Simulation summary

Nd2Cu(SO4)2(TeO3)2 in P-1, no. 2 / r2SCAN+U / net moment without 4f moments 0.00 μB per formula unit
Pr2Nd3PuN6 in C2/m, no. 12 / r²SCAN / net moment without 4f moments 4.38 μB per formula unit / magnetisation without 4f moments 0.25 T / spin polarisation at Fermi level percent without 4f moments 60
ErMn4Al8 in I4/mmm / r²SCAN / net moment without 4f moments 0.00 μB per formula unit
Dy2Mo2O7 in I4_1/a, no. 88 / r2SCAN+U / net moment without 4f moments 4 μB per formula unit / magnetisation without 4f moments 0.34 T